compound & space group & system & method & remark & result \\
\hline
Pb$_2$TiNbO$_6$ & P4/mmm & biaxially strained by +2% in the (001) plane, cell otherwise fixed & CHGNet 0.3.0 (machine-learned potential) & - & lowest optical phonon at the zone centre (negative if imaginary) -180.1 cm⁻¹ \\
Y2RhIr3Si4 & P-4m2 & - & r²SCAN & - & mean Bader charge (Y) 1.79 e; mean Bader charge (Rh) -0.99 e; mean Bader charge (Ir) -1.69 e; mean Bader charge (Si) 0.62 e \\
La$_4$CAs & C2/c & - & r²SCAN & - & field gradient Vzz (C) -0.56 ×10²¹ V/m²; field gradient's asymmetry (C) 0.60; field gradient Vzz (As) -2.89 ×10²¹ V/m²; field gradient's asymmetry (As) 0.87; quadrupole coupling size (As) 21.7 MHz; highest NQR line (As) 12.1 MHz \\
pentlandite Co$_9$S$_8$ & - & - & r²SCAN & the magnetic order is undecided & largest atomic moment 0.29 μB; magnetisation 0.00 T; size of the spin polarisation at Fermi level 0.00 %; lead of parallel spins over the best other order -0.4 meV per magnetic atom \\
I41/a SrWO4(001) on I-42m Cu2ZnGeS4(001) & - & - & r²SCAN+rVV10 & - & work of separation 0.668 J/m²; shortest distance across 2.21 Å; interface dipole -0.686 eV \\
Mg2PdIn & F-43m & (110) surface & r²SCAN & - & surface energy 0.74 J/m2 \\
CuScTe$_2$ & R3m & - & r²SCAN + SOC & The undoped crystal's own electrons and holes change the coefficient by 10 μV/K or more up to 10¹⁹ per cm³ at 300 K, up to 10²⁰ at 600 K and up to 10²⁰ at 900 K, and the second set's often at heavier doping and lower temperature too. Those values, of which some even have their sign reversed, hang on the overlap, and on giving electrons and holes the same relaxation time. r2SCAN can close a real gap. HSE06 gives these bands a gap of 0.40 eV & undoped Seebeck coefficient (300 K) -18 μV/K; undoped Seebeck coefficient (600 K) -9 μV/K; undoped Seebeck coefficient (900 K) -7 μV/K \\
YbPt & Pm$\bar{3}$m & -1.2% biaxial strain parallel to (111) & HSE06 & doubtful & theoretical smallest direct gap 0.561 eV \\
Cd$_2$SeS & I$\bar{4}$2d & (102) face, terminated by Cd$_2$SeS over Cd$_2$SeS & r²SCAN+rVV10 & - & tensile surface stress averaged over directions 0.2 N/m \\
Cu$_2$HgGeSeS$_3$ & Cm & F$_{\mathrm{Se}}$, under the most favorable growth conditions for the defect & r²SCAN with HSE06 band edges & further charges may be stable & formation energy with Fermi level at valence band top (charge +1) 0.34 eV; formation energy with Fermi level at valence band top (charge -1) 2.09 eV; formation energy with Fermi level at valence band top (charge -2) 3.41 eV; formation energy with Fermi level at valence band top (charge -3) 4.91 eV \\
TbIr₂Ge₂ & P4/nmm, No. 129 & - & r²SCAN & - & highest mode slope 3.3 cm-1/GPa; highest mode Gruneisen parameter 1.97; least Gruneisen parameter of modes from 50 cm-1 0.8; bulk modulus 177 GPa \\
Ta3CN2 & Ima2 & - & LDA & doubtful: it includes the strain energy of another functional's geometry & formation energy -1.32 eV/atom \\
SrAu6Bi2 & Immm & - & r²SCAN & - & unscreened plasma energy of free electrons 4.24 eV; least unscreened plasma energy over polarisations 3.57 eV; lowest plasmon 10.93 eV; plasmonic quality −ε1/ε2 at 633 nm 0.20; sunlight absorbed by an opaque piece 39 %; daylight through a 10 nm film 22 % \\
LaTiRh & P4/nmm & - & r²SCAN & - & states at the Fermi level 1.10 per eV per atom \\
BaZn2GaP & I4mm & - & r²SCAN & - & resistivity times mean free path along worst axis 57.1 ×10⁻¹⁶ Ω m² \\
Mg$_2$VO$_3$ & Immm & - & HSE06 & - & net magnetic moment 0.00 μB/atom \\
SrRu$_2$O$_8$ & R$\bar{3}$ & (10$\bar{1}$1) face, terminated by O over RuO & r²SCAN & - & outer atoms move out from slab middle (O) 0.04 Å \\
Sc$_3$CuAl & Cmcm & - & r²SCAN & - & field gradient Vzz (Cu) -0.38 ×10²¹ V/m²; field gradient's asymmetry (Cu) 0.03; quadrupole coupling size (Cu) 2.04 MHz; highest NQR line (Cu) 1.02 MHz; field gradient Vzz (Al) -0.09 ×10²¹ V/m²; field gradient's asymmetry (Al) 0.87 \\
ZnHgSn$_2$O$_6$ & R3 & - & HSE12+SOC & - & theoretical smallest direct gap 2.609 eV; hole mass (harmonic mean over directions) 1.425 m_e \\
Sr6Sc2Al4O15 & C2 & Fe on Sc's site & HSE06 & further charges may be stable & transition level above valence band (+1/0) 0.37 eV; transition level below conduction band (+1/0) 5.40 eV; transition level above valence band (0/-1) 3.19 eV; transition level below conduction band (0/-1) 2.59 eV; transition level above valence band (-1/-3) 5.55 eV; transition level below conduction band (-1/-3) 0.22 eV \\
Ti₂WNbRu₄ & P4/mmm, No. 123 & - & MACE-MPA-0 (machine-learned potential) & doubtful: the cell is unstable against strain in DFT & shear modulus (Hill average) 44.12 GPa; Young's modulus (Hill average) 124.0 GPa; elastic constant C11 293.1 GPa; elastic constant C12 164.3 GPa; elastic constant C13 207.6 GPa; elastic constant C33 230.6 GPa \\
K$_2$MoO$_2$S$_2$ & C2/c & p-type conduction & HSE06 + SOC & - & Seebeck coefficient at 600 K (doping 1e+18 per cm³) 705 μV/K; Seebeck coefficient at 600 K (doping 1e+19 per cm³) 506 μV/K; Seebeck coefficient at 600 K (doping 1e+20 per cm³) 308 μV/K; Seebeck coefficient at 600 K (doping 1e+21 per cm³) 111 μV/K \\
K$_2$Pb(OH)$_6$ & R$\bar{3}$ & - & r²SCAN & - & rms displacement at 298 K (K, c) 0.133 Å; rms displacement at 298 K (K, perpendicular to c) 0.147 Å; rms displacement at 298 K (Pb, c) 0.104 Å; rms displacement at 298 K (Pb, perpendicular to c) 0.102 Å; rms displacement at 298 K (O, c) 0.135 Å; rms displacement at 298 K (O, perpendicular to c) 0.128 Å \\
1T-HfSe2 & P-3m1 & -1.6% uniaxial strain along [11-20] & r²SCAN+D3(BJ) & - & mean transverse strain 0.291 % \\